DFT results

Formula	Space group	Case	Method	Remark	Result
intermetallic Ti₅CuBi₃	P6₃/mcm, #193	-	r²SCAN	-	mean interband ε2 from 800 to 2500 nm 35
Sc6Pt2In	Immm	-	r²SCAN	-	reflectance (450 nm) 45 %; reflectance (550 nm) 51 %; reflectance (633 nm) 55 %; reflectance (650 nm) 56 %
intermetallic NbRh₂	Fd-3m, #227	-	GGA-PBEsol	-	formation energy -0.2 eV per atom
Ba2GeTe2S2	P21/m	holes	HSE06+SOC	-	Seebeck coefficient at 600 K (doping 1e+18 per cm³) 524 μV/K; Seebeck coefficient at 600 K (doping 1e+19 per cm³) 329 μV/K; Seebeck coefficient at 600 K (doping 1e+20 per cm³) 153 μV/K; Seebeck coefficient at 600 K (doping 1e+21 per cm³) 40 μV/K
BiBa₂AsO₆	Fm-3m, #225	-	DFT-LDA	-	formation energy -2.3 eV per atom
barium yttrium silver sulfide Ba₂YAg₅S₆	C2/m, #12	-	r²SCAN	-	rms displacement at 298 K (Y, a) 0.093 Å; rms displacement at 298 K (Y, b) 0.090 Å; rms displacement at 298 K (Y, c) 0.095 Å; rms displacement at 298 K (S, a) 0.105 Å; rms displacement at 298 K (S, b) 0.105 Å; rms displacement at 298 K (S, c) 0.104 Å
intermetallic GdGa₆	P4/nbm, #125	-	r²SCAN	has imaginary modes	most imaginary phonon frequency -28 cm-1; highest phonon frequency 264 cm-1
Sr₂SnO₈H₈	P2₁/c, #14	-	r2SCAN+rVV10	-	shear modulus 20.3 GPa; Young's modulus 54.5 GPa; Poisson ratio 0.34; density 3.77 g/cm³; hydrostatic bulk modulus 56.8 GPa; universal anisotropy index 3.0
barium gold tin telluride BaAu₂SnTe₄	I222, #23	-	r2SCAN+rVV10	-	shear modulus 10.4 GPa; Young's modulus 27.6 GPa; Poisson ratio 0.33; density 7.04 g/cm³; hydrostatic bulk modulus 25.0 GPa; universal anisotropy index 1.3
intermetallic Cu₃Ag₂	P4/nmm, #129	-	r²SCAN	-	formation energy 0.0 eV per atom
Al4SnO7	Pmn21	-	HSE	-	calculated least direct gap 5.08 eV; calculated band gap with spin-orbit coupling 4.65 eV; calculated least direct gap with spin-orbit coupling 5.06 eV
ZrCoBi	F-43m	-	r²SCAN	-	mean on site force constant (Zr) 170 N/m; mean on site force constant (Co) 148 N/m; mean on site force constant (Bi) 186 N/m